Computed values

Ge-site As (AsGe) in GeO2 glass (averaged over sites) was studied in HSE06 hybrid DFT (remark: this method missed its lab check; a learned potential made the glass), where its ε_vert(0→+1) − E_VBM equals 1.25 eV, its vertical trap depth below the conduction band edge for q = 0 → +1 equals 3.97 eV, its ε_vert(-1→0) − E_VBM equals 1.20 eV and its vertical trap depth below the conduction band edge for q = -1 → 0 equals 4.03 eV. Within r2SCAN meta-GGA, GaPr2 in No. 62 is found to have a shear elastic modulus of 17.9 GPa, a Young's modulus (Y) of 47.6 GPa, a ν of 0.33, a theoretical density of 6.72 g/cm³, a bulk modulus (K) of 46.8 GPa and a universal anisotropy factor AU of 0.08. Sn2Mg6Si in No. 71 was studied in r2SCAN meta-GGA, where its principal EFG component Vzz at the Sn site equals -1.91 ×10²¹ V/m², its ηQ(Sn) equals 0.12, its principal EFG component Vzz at the Si site equals 0.91 ×10²¹ V/m² and its ηQ(Si) equals 0.14. Cs3PO4 (caesium phosphate) in No. 62 was studied in r2SCAN meta-GGA, where its b-axis hole effective mass equals 4.1 mₑ, its effective mass of holes in the c direction equals 12 mₑ and its hole effective mass along the a axis equals 14 mₑ.